Simulation summary

Calculations on Mg3B6C8 [P21/c] with r²SCAN yield a unit cell volume of 638.5 Å³ and a number of atoms in the cell of 68.
With r2SCAN+rVV10, we obtain for CsTlBi2S4 [Pm] a unit cell volume (8 atoms) of 232.8 Å³ and a volume per atom of 29.10 Å³.